{"compound": "Co2Mo2Si3Ge", "space_group": "P4mm, No. 99", "method": "DFT (PBEsol)", "cell volume V [Å³]": 99.44, "number of formula units Z": 1}
{"compound": "Na7Mg8Au7HfSn3Sb2O28", "space_group": "P1, No. 1", "method": "r2SCAN meta-GGA", "cell volume V (56 atoms) [Å³]": 683.2}
{"compound": "VSn2S3Se3", "space_group": "R3", "method": "HSE06+D3(BJ)", "cell volume V (hexagonal axes, 27 atoms) [Å³]": 584.6}
{"compound": "NaCrSe2", "space_group": "R-3m", "method": "DFT (PBE)", "cell volume V (hexagonal axes) [Å³]": 253.1, "number of formula units Z": 3}
{"compound": "MgCdS2", "space_group": "R-3m, No. 166", "method": "DFT (PBE)", "cell volume V (hexagonal axes, 12 atoms) [Å³]": 232.4, "volume per atom [Å³]": 19.37}
{"compound": "CsZn2MnI8", "space_group": "R-3, No. 148", "method": "r²SCAN+U+rVV10", "cell volume V (hexagonal axes) [Å³]": 1340, "number of formula units Z": 3}
{"compound": "TiTaO4", "space_group": "F222, No. 22", "method": "r²SCAN+U", "cell volume V (Z = 4) [Å³]": 302.4}
{"compound": "FePt2Ni", "space_group": "Pmmm, No. 47", "method": "DFT (PBEsol)", "cell volume V (4 atoms) [Å³]": 52.44}